Simulation summary

## Sr3Sc2O5Se in P4/mmm
r2SCAN results
electron density of states mass: 0.90 m_e
effective density of conduction states at 300 K: 2.2e+19 per cm³
distance to the next conduction band: 0.00 eV
hole mass: 1.1 m_e
hole density of states mass: 9.2 m_e
effective density of valence states at 300 K: 7e+20 per cm³

## InGaN2 (110) (Pmc21) [wurtzite (10-10)]/Bi2O2Se (112) (I4/mmm) interface
r2SCAN+rVV10 results
work of separation: 1.66 J/m²
shortest distance across: 2.24 Å
interface dipole: 0.587 eV